r2SCAN meta-GGA predicts that the (110) surface of Sc₂RuIn (P4/mmm, no. 123) (4.6 Å thick film) has a surface energy γ of 1.4 J/m2.
r2SCAN meta-GGA predicts that the (105) surface of ZrNi₂Si₂ (I4/mmm, no. 139) (spin polarization neglected) has a surface energy γ of 2.1 J/m2.
r2SCAN meta-GGA predicts that the (100) surface of HfTi₃N₄ (Pm3̄m, no. 221) has a surface energy γ of 1.5 J/m2.
r2SCAN meta-GGA predicts that the (130) surface of La₄O₅Te (I4̄, no. 82) has a surface energy γ of 0.8 J/m2.
r2SCAN meta-GGA gives the (0001) surface of Zn₂InSbO₆ (R3, no. 146) (remark: may be polar) a surface energy γ of 1.4 J/m2.
r2SCAN meta-GGA gives the (110) surface of Hf2RhAu3 (P4mm) (4.9 Å film) a surface energy γ of 1.4 J/m2.
r²SCAN+rVV10 predicts that the (20-1) surface of Nd2O2(SO4) (C2/c) has a surface energy γ of 1.0 J/m2.
r2SCAN meta-GGA predicts that the (112) surface of Fe₂Be (I4/mcm, no. 140) has a surface energy γ of 2.7 J/m2.
r2SCAN meta-GGA gives the (101) surface of ScMnPd₂ (P4/mmm, no. 123) a surface energy γ of 1.6 J/m2.
r²SCAN+rVV10 gives the (101) surface of Ti2Pt2PbSn (P-4m2) a surface energy γ of 1.8 J/m2.
r2SCAN meta-GGA predicts that the (21̄1̄3) surface of Ti₃ON (R3̄, no. 148) has a surface energy γ of 2.0 J/m2.
r2SCAN meta-GGA predicts that the (110) surface of Cs2RbScF6 (Fm-3m) has a surface energy γ of 0.3 J/m2.
r2SCAN meta-GGA predicts that the (110) surface of NaPt₄Si₄ (I422, no. 97) has a surface energy γ of 1.1 J/m2.
r²SCAN+rVV10 predicts that the (01-14) surface of Ca3Bi2Sc3Se4 (P-3m1) has a surface energy γ of 0.6 J/m2.
r²SCAN+rVV10 gives the (011̄) surface of (C₂H₆)(CH₄)(HCl)₂(PBrF₂) (P1, no. 1) (remark: perhaps lowered by a distortion) a surface energy γ of 0.1 J/m2.
r2SCAN meta-GGA predicts that the (105) surface of Fe5Al4Si (P4/mmm) (ending in Fe5Al4Si over Fe5Al4Si) has a surface energy γ of 1.8 J/m2.
r2SCAN meta-GGA gives the (320) surface of HgZnSe2 (Pna21) a surface energy γ of 0.2 J/m2.
r2SCAN meta-GGA predicts that the (001) surface of Ti7WAl24 (P4/mmm) has a surface energy γ of 2.0 J/m2.
vdW-DF-cx gives the (0001) surface of Nb₃Se₇ (P6₃/m, no. 176) a surface energy γ of 0.3 J/m2.
r2SCAN meta-GGA gives the (001) surface of Hf2Sb (I4/mmm) a surface energy γ of 1.2 J/m2.
r2SCAN meta-GGA predicts that the (100) surface of RbCrO₃Cl (rubidium chlorochromate) (P2₁/c, no. 14) (Cl termination above CrO) has a surface energy γ of 0.1 J/m2.
r²SCAN+D4 predicts that the (101̄4) surface of Sb₂As₂Te₃ (R3̄m, no. 166) has a surface energy γ of 0.3 J/m2.
r2SCAN meta-GGA predicts that the (100) surface of BaAg₂GaSn (P4/nmm, no. 129) (9.5 Å thick film) has a surface energy γ of 0.7 J/m2.
r2SCAN meta-GGA predicts that the (110) surface of Mg₂Zn₃O₅ (Pna2₁, no. 33) has a surface energy γ of 1.3 J/m2.
r²SCAN+rVV10 gives the (10-1) surface of K2PbSnIBrCl4 (P-1) a surface energy γ of 0.2 J/m2.
r2SCAN meta-GGA predicts that the (151) surface of Cu2Pt4SiB2S10 (P2221) (remark: may be polar) has a surface energy γ of 0.8 J/m2.
HSE06 hybrid DFT predicts that the (110) surface of ZrRh5Al4 (P4/mmm) (8.4 Å film) (remark: doubtful: it includes the strain energy of another functional's geometry) has a surface energy γ of 2.2 J/m2.
r2SCAN meta-GGA predicts that the (0001) surface of Y₅Ir₃ (P6₃/mcm, no. 193) has a surface energy γ of 1.0 J/m2.
r²SCAN+rVV10 gives the (101) surface of HgSiI2 (Pmma) a surface energy γ of 0.1 J/m2.
DFT (PBEsol) predicts that the (0001) surface of HfZr₃SnB₂N₂ (P6₃mc, no. 186) has a surface energy γ of 2.0 J/m2.
r2SCAN meta-GGA predicts that the (100) surface of Gd2AlGe2 (C2/c) (ending in Gd over Ge) has a surface energy γ of 1.0 J/m2.
r2SCAN meta-GGA gives the (213̄1) surface of Rb₂HfTe₃O₁₂ (R3̄m, no. 166) (remark: may be polar) a surface energy γ of 1.2 J/m2.